formula; space group; case; method; remark; result
ThCr₂Ge₂; I4/mmm; -; MACE-MPA-0 (machine-learned potential); -; bulk modulus K 106 GPa
CdGePAs; Cc; (010) surface plane, 4.1 Å thick film; HSE06; -; surface EA 4.17 eV
Zn₃InNS₃; R3m; -; r²SCAN+rVV10; -; enthalpy of formation -0.73 eV atom⁻¹
NiPt2Si2; P-1; -; r²SCAN; -; "elastic tensor component C24 40.6 GPa; elastic tensor component C25 -0.8 GPa; elastic tensor component C26 1.8 GPa; elastic tensor component C34 6.0 GPa; elastic tensor component C35 3.0 GPa; elastic tensor component C36 -1.3 GPa"
RbZnMoF₆; Imma; -; r²SCAN+U; -; enthalpy of formation -2.81 eV atom⁻¹
Y₂Ni₃Cu; P6₃/mmc; (101̄0) surface plane, 8.8 Å thick film; LDA; -; electron work function 3.26 eV
VAs; Cmcm; -; r²SCAN; -; "partial DOS of V 3d states at E_F per eV and V atom 0.47; partial DOS of As 4s states at E_F per eV and As atom 0.006; partial DOS of As 4p states at E_F per eV and As atom 0.094"
Sc₃GeC; Pm3̄m; -; r²SCAN; -; "shortest Sc–C bond length 2.22 Å; shortest Sc–Ge bond length 3.13 Å"
C16H19NO; P-1; -; r²SCAN+rVV10; -; "hole mass along an axis tilted 17° from [110] 17 m₀; hole mass along an axis tilted 17° from [11̄0] 27 m₀"
BiSeI; Pnma; -; r²SCAN+SOC; The undoped crystal's own electrons and holes change the coefficient by 10 μV/K or more up to 10¹⁸ per cm³ at 900 K, and the second set's often at heavier doping and lower temperature too. Those values hang on the gap, and on giving electrons and holes the same relaxation time. r2SCAN usually makes a gap too narrow. HSE06 gives these bands a gap of 1.39 eV; "S (undoped, τ ∝ 1/DOS, 600 K) -643 μV K⁻¹; S (undoped, τ ∝ 1/DOS, 900 K) -512 μV K⁻¹"
CsCeCuS₃; Cmcm; hole-type charge carriers; r²SCAN+SOC; The undoped crystal's own electrons and holes change the coefficient by 10 μV/K or more up to 10¹⁸ per cm³ at 600 K and up to 10¹⁹ at 900 K, and the second set's often at heavier doping and lower temperature too. Those values hang on the gap, and on giving electrons and holes the same relaxation time. r2SCAN usually makes a gap too narrow; "Seebeck coefficient at 300 K and a carrier concentration of 1e+18 cm⁻³ 598 μV K⁻¹; Seebeck coefficient at 300 K and a carrier concentration of 1e+19 cm⁻³ 401 μV K⁻¹; Seebeck coefficient at 300 K and a carrier concentration of 1e+20 cm⁻³ 213 μV K⁻¹; Seebeck coefficient at 300 K and a carrier concentration of 1e+21 cm⁻³ 90 μV K⁻¹"
Ga₂InAs₃; Cmc2₁; -; HSE06; -; calculated lowest direct bandgap 0.866 eV
RhCoAl2; Fm-3m; -; WC; -; density of states within about 0.4 eV of the Fermi energy 0.410 states/eV per atom
CrPoBr; P3m1; -; r²SCAN+rVV10; -; "electron effective mass in the ab plane 1.0 m₀; effective mass of electrons along the crystallographic c axis 1.0 m₀"
LiNiVO4; Imma; -; r²SCAN; -; "shear modulus of elasticity 73 GPa; Young's modulus (Y) 187 GPa"
CaNb₂S₆; P1̄; -; r²SCAN; -; "maximum on-site magnetic moment 0.23 Bohr magnetons; saturation magnetic polarisation J_s 0.00 T; min(E_non-FM) − E_FM -5 meV per magnetic atom"
ErBi₂O₄I; P4/mmm; calculated at 300 K; r²SCAN; -; "κ_lat (a axis) 7.2 W/mK; lattice thermal conductivity κ_l in the b direction 7.2 W/mK; κ_L along c 1.3 W/mK"
hafnon (HfSiO₄); -; yttrium-on-hafnium substitution paired with a nitrogen-on-oxygen substitution; HSE06; -; "complex binding energy (N_O• + Y_Hf′ -> (N_O–Y_Hf)×, energy released on pairing) 0.43 eV; complex binding energy (N_O× + Y_Hf′ -> (N_O–Y_Hf)′, energy released on pairing) -0.18 eV; complex binding energy (N_O′ + Y_Hf′ -> (N_O–Y_Hf)′′, energy released on pairing) -0.70 eV"
CuBeGaSe₃; Cm; -; r²SCAN; -; "(∂E_g/∂T)_V at 300 K -0.27 meV/K; explicit (electron-phonon) part of the zero-point shift of E_g -59 meV; constant-volume vibrational band-gap renormalisation at 300 K -114 meV"
MgSiAsP; I212121; -; r²SCAN; -; "strongest IR peak position 463 cm-1; band strength A of the most intense IR absorption 334 km/mol; infrared intensity sum 1626 km/mol; highest polar LO phonon frequency 492 cm-1"
CsRbLi₄As₂; Pmm2; -; r²SCAN+SOC; -; "valence-band spin splitting 0.00 meV; CB spin splitting 0.00 meV"
Ga₂AlN₂Sb; P3m1; -; HSE06; -; enthalpy of formation -0.47 eV atom⁻¹
La2Si2O7; C2/m; electrons; r²SCAN+SOC; -; "peak relaxation-time-normalized power factor at 300 K 3.4 ×10¹⁰ W/(m K² s); peak relaxation-time-normalized power factor at 600 K 8.6 ×10¹⁰ W/(m K² s); peak relaxation-time-normalized power factor at 900 K 13 ×10¹⁰ W/(m K² s)"
Ti₂SiP₃; P4̄m2; -; r²SCAN; -; cell volume per atom 14.3 Å^3/atom